Computed values

Task: estimate the r2SCAN meta-GGA result for CaZn$_2$(AsO$_4$)$_2$ (No. 2).
Answer: 44 component of the elastic stiffness tensor in Voigt notation 25.3 GPa, 55 component of the elastic stiffness tensor in Voigt notation 34.4 GPa, 66 component of the elastic stiffness tensor in Voigt notation 31.5 GPa, 14 component of the elastic stiffness tensor in Voigt notation -14.2 GPa, 15 component of the elastic stiffness tensor in Voigt notation 2.5 GPa and 16 component of the elastic stiffness tensor in Voigt notation -5.7 GPa

Q: What does r2SCAN meta-GGA give for LaMg$_{11}$Ag(0 0 1) surface (No. 12) (top layer MgAg, then 2 Mg and, on the other side, top layer 2 Mg, then 2 Mg and LaMg$_2$)?
A: The mean specific surface energy is 0.93 J m⁻² and the mean direction-averaged surface stress (tensile positive) is 0.4 N/m.

Task: estimate the r2SCAN meta-GGA result for CrRuP (No. 62).
Answer: G-modulus 111 GPa and Young's modulus of elasticity 279 GPa

Task: estimate the r2SCAN+U result for Tl$_2$AgCuF$_8$ (No. 2).
Answer: Bader volume averaged over Tl sites 17.0 Å^3, Bader volume averaged over Ag sites 18.9 Å^3, Bader volume averaged over Cu sites 10.8 Å^3 and Bader volume averaged over F sites 13.5 Å^3